Calculated properties

Crystal; Symmetry; Functional; Result
AlMg2; Cmcm, No. 63; r²SCAN; "energy above hull (E_hull) 47 meV/atom; cohesive energy of the solid 2.31 eV atom⁻¹; D(E_F) 0.41 per eV per atom; γ_bare 2.91 mJ/(mol K²); theoretical density 2.09 g/cm^3"
GaMg5; Cmmm, No. 65; r²SCAN; "energy above hull (E_hull) 41 meV/atom; cohesive energy of the solid 1.94 eV atom⁻¹; D(E_F) 0.38 per eV per atom; γ_bare 5.46 mJ/(mol K²); theoretical density 2.53 g/cm^3"
Ni21Sb2P6; Fm-3m, No. 225; r²SCAN; "energy above hull (E_hull) 20 meV/atom; cohesive energy of the solid 4.62 eV atom⁻¹; D(E_F) 0.52 per eV per atom; γ_bare 35.1 mJ/(mol K²); theoretical density 8.25 g/cm^3; ΔE_f with SOC -0.376 eV atom⁻¹"
CuZrMg14; P-6m2, No. 187; r²SCAN; "energy above hull (E_hull) 62 meV/atom; cohesive energy of the solid 2.06 eV atom⁻¹; D(E_F) 0.39 per eV per atom; γ_bare 14.6 mJ/(mol K²); theoretical density 2.39 g/cm^3"
TaSiSe; P4/nmm; r²SCAN+rVV10; "energy above hull (E_hull) 70 meV/atom; cohesive energy of the solid 5.93 eV atom⁻¹; D(E_F) 0.36 per eV per atom; γ_bare 2.58 mJ/(mol K²); theoretical density 8.65 g/cm^3; ΔE_f with SOC -0.638 eV atom⁻¹"
La12Cu5Bi; Immm; r²SCAN; "energy above hull (E_hull) 48 meV/atom; cohesive energy of the solid 4.03 eV atom⁻¹; D(E_F) 0.90 per eV per atom; γ_bare 38.2 mJ/(mol K²); theoretical density 6.71 g/cm^3; ΔE_f with SOC -0.197 eV atom⁻¹"
Ho2CoIn8; P4/mmm; r²SCAN; "energy above hull (E_hull) 0.0 meV/atom; D(E_F) 0.37 per eV per atom; γ_bare 9.6 mJ/(mol K²); theoretical density 8.72 g/cm^3; net magnetic moment excluding 4f moments 0.00 μB per formula unit"
Sn6Nb6Y; Immm, No. 71; r²SCAN; "energy above hull (E_hull) 10 meV/atom; cohesive energy of the solid 5.14 eV atom⁻¹; D(E_F) 0.25 per eV per atom; γ_bare 7.5 mJ/(mol K²); theoretical density 8.12 g/cm^3; ΔE_f with SOC -0.350 eV atom⁻¹"
AlCaSi2; P-3m1, No. 164; r²SCAN; "energy above hull (E_hull) 25 meV/atom; cohesive energy of the solid 4.11 eV atom⁻¹; D(E_F) 0.16 per eV per atom; γ_bare 1.48 mJ/(mol K²); theoretical density 2.43 g/cm^3"
CrSiO2; P2/c, No. 13; r²SCAN+U; "energy above hull (E_hull) 615 meV/atom; D(E_F) 0.16 per eV per atom; γ_bare 1.48 mJ/(mol K²); theoretical density 4.36 g/cm^3"
La4IrSi3; Pmm2; r²SCAN; "energy above hull (E_hull) 72 meV/atom; cohesive energy of the solid 5.40 eV atom⁻¹; D(E_F) 0.70 per eV per atom; γ_bare 13.12 mJ/(mol K²); theoretical density 6.74 g/cm^3; ΔE_f with SOC -0.798 eV atom⁻¹"
AgLa7Br12; R-3, No. 148; r²SCAN+rVV10; "energy above hull (E_hull) 66 meV/atom; cohesive energy of the solid 4.36 eV atom⁻¹; D(E_F) 0.18 per eV per atom; γ_bare 8.6 mJ/(mol K²); theoretical density 5.01 g/cm^3"